Computed values

K4Cu3O5B (P-4, no. 81) / r²SCAN+U / magnetic moment per formula unit: 0.00 μB
FeNa4O3 (Cc, no. 9) / r2SCAN meta-GGA / magnetic moment per formula unit: 0.00 μB
V2MgO5 (Cmcm, no. 63) / r2SCAN meta-GGA / magnetic moment per formula unit: 0.00 μB
FeCo2Be (P4/mmm) / r2SCAN meta-GGA / magnetic moment per formula unit: 0.00 μB
CrSb2 (chromium diantimonide) (Pnnm, no. 58) / DFT-LDA (remark: not the ground state) / magnetic moment per formula unit: 2.00 μB
PuOI (P4/nmm, no. 129) / DFT-LDA (remark: other calculations of this phase find no net moment) / magnetic moment per formula unit: 5.00 μB
Pb2ZnFeO6 (R3, no. 146) / AM05+U (remark: other calculations of this phase find no net moment) / magnetic moment per formula unit: 4.29 μB
LiGeTe2 (P-1) / r2SCAN meta-GGA / magnetic moment per formula unit: 0.00 μB